Simulation summary

Mg₁₇Ba₂ (space group R3̄m, No. 166) by r2SCAN → vibrational entropy (50 K) 57 J/(mol K), vibrational entropy (100 K) 209 J/(mol K), vibrational entropy (200 K) 466 J/(mol K), vibrational entropy (298 K) 638 J/(mol K), vibrational entropy (600 K) 961 J/(mol K), vibrational entropy (1000 K) 1201 J/(mol K)
Cu2CdSiSe2S2 (space group C2) by r2SCAN → vibrational entropy (50 K) 38.4 J/(mol K), vibrational entropy (100 K) 100.0 J/(mol K), vibrational entropy (200 K) 198.4 J/(mol K), vibrational entropy (298 K) 268.0 J/(mol K), vibrational entropy (600 K) 400.0 J/(mol K), vibrational entropy (1000 K) 500.8 J/(mol K)
aluminum monoxycarbide (Al2CO) (space group I4̄2d, No. 122) by r2SCAN → vibrational entropy (50 K) 0.8 J/(mol K), vibrational entropy (100 K) 6.4 J/(mol K), vibrational entropy (200 K) 27.2 J/(mol K), vibrational entropy (298 K) 49.6 J/(mol K), vibrational entropy (600 K) 104.4 J/(mol K), vibrational entropy (1000 K) 151.2 J/(mol K)
Na₂Y₂O₇B₂ (space group P2₁/c, No. 14) by r2SCAN → vibrational entropy (50 K) 12 J/(mol K), vibrational entropy (100 K) 56 J/(mol K), vibrational entropy (200 K) 156 J/(mol K), vibrational entropy (298 K) 239 J/(mol K), vibrational entropy (600 K) 420 J/(mol K), vibrational entropy (1000 K) 572 J/(mol K)
Ti₇MnSr₇BaO₂₄ (space group R3m, No. 160) by r2SCAN+U → vibrational entropy (50 K) 52 J/(mol K), vibrational entropy (100 K) 220 J/(mol K), vibrational entropy (200 K) 572 J/(mol K), vibrational entropy (298 K) 864 J/(mol K), vibrational entropy (600 K) 1480 J/(mol K), vibrational entropy (1000 K) 1968 J/(mol K)
CaCu5-type LaCu5 (space group P6/mmm) by r2SCAN → vibrational entropy (50 K) 25.8 J/(mol K), vibrational entropy (100 K) 82.8 J/(mol K), vibrational entropy (200 K) 169.2 J/(mol K), vibrational entropy (298 K) 225.0 J/(mol K), vibrational entropy (600 K) 327.6 J/(mol K), vibrational entropy (1000 K) 403.2 J/(mol K)
GaFeDy₃S₇ (space group P6₃, No. 173) by r2SCAN → vibrational entropy (50 K) 42 J/(mol K), vibrational entropy (100 K) 126 J/(mol K), vibrational entropy (200 K) 272 J/(mol K), vibrational entropy (298 K) 378 J/(mol K), vibrational entropy (600 K) 577 J/(mol K), vibrational entropy (1000 K) 728 J/(mol K)
ZrBa₄O₆ (space group R3̄c, No. 167) by r2SCAN → vibrational entropy (50 K) 40 J/(mol K), vibrational entropy (100 K) 111 J/(mol K), vibrational entropy (200 K) 234 J/(mol K), vibrational entropy (298 K) 326 J/(mol K), vibrational entropy (600 K) 505 J/(mol K), vibrational entropy (1000 K) 642 J/(mol K)
In₂Zn₃Se₆ (space group R3, No. 146) by r2SCAN+rVV10 → vibrational entropy (50 K) 64 J/(mol K), vibrational entropy (100 K) 165 J/(mol K), vibrational entropy (200 K) 319 J/(mol K), vibrational entropy (298 K) 420 J/(mol K), vibrational entropy (600 K) 607 J/(mol K), vibrational entropy (1000 K) 747 J/(mol K)
sodium bisulfate (NaHSO4) (space group P2₁/c, No. 14) by r2SCAN → vibrational entropy (50 K) 12.6 J/(mol K), vibrational entropy (100 K) 39.9 J/(mol K), vibrational entropy (200 K) 87.5 J/(mol K), vibrational entropy (298 K) 125.3 J/(mol K), vibrational entropy (600 K) 212.1 J/(mol K), vibrational entropy (1000 K) 288.4 J/(mol K); vs experiment: NaHSO4 (P-1): standard entropy = 113 J/(mol K) (298.15 K)
platinum disulfide (PtS2) (space group Fd3̄m, No. 227) by r2SCAN → vibrational entropy (50 K) 6.9 J/(mol K), vibrational entropy (100 K) 20.7 J/(mol K), vibrational entropy (200 K) 51.3 J/(mol K), vibrational entropy (298 K) 75.9 J/(mol K), vibrational entropy (600 K) 124.5 J/(mol K), vibrational entropy (1000 K) 161.7 J/(mol K); vs experiment: PtS2 (P-3m1): standard entropy = 74.9 J/(mol K) (single crystal, 298 K)
InCd₂AgS₄ (space group I4̄2m, No. 121) by r2SCAN+rVV10 → vibrational entropy (50 K) 57.6 J/(mol K), vibrational entropy (100 K) 124.0 J/(mol K), vibrational entropy (200 K) 225.6 J/(mol K), vibrational entropy (298 K) 296.8 J/(mol K), vibrational entropy (600 K) 430.4 J/(mol K), vibrational entropy (1000 K) 531.2 J/(mol K)
CoPt3O6 (space group Cmmm) by r2SCAN+U → vibrational entropy (50 K) 11 J/(mol K), vibrational entropy (100 K) 44 J/(mol K), vibrational entropy (200 K) 116 J/(mol K), vibrational entropy (298 K) 180 J/(mol K), vibrational entropy (600 K) 325 J/(mol K), vibrational entropy (1000 K) 445 J/(mol K)
Li₃AlMo₂O₁₄As₂ (space group P1̄, No. 2) by r2SCAN → vibrational entropy (50 K) 18 J/(mol K), vibrational entropy (100 K) 84 J/(mol K), vibrational entropy (200 K) 240 J/(mol K), vibrational entropy (298 K) 381 J/(mol K), vibrational entropy (600 K) 695 J/(mol K), vibrational entropy (1000 K) 957 J/(mol K)
Sn₃Zn₂O₈ (space group P6₃mc, No. 186) by r2SCAN → vibrational entropy (50 K) 17 J/(mol K), vibrational entropy (100 K) 62 J/(mol K), vibrational entropy (200 K) 162 J/(mol K), vibrational entropy (298 K) 252 J/(mol K), vibrational entropy (600 K) 447 J/(mol K), vibrational entropy (1000 K) 606 J/(mol K)
UOBr3 (space group P42/mnm) by r2SCAN+rVV10 → vibrational entropy (50 K) 45.5 J/(mol K), vibrational entropy (100 K) 96.5 J/(mol K), vibrational entropy (200 K) 166.0 J/(mol K), vibrational entropy (298 K) 211.5 J/(mol K), vibrational entropy (600 K) 295.5 J/(mol K), vibrational entropy (1000 K) 358.5 J/(mol K)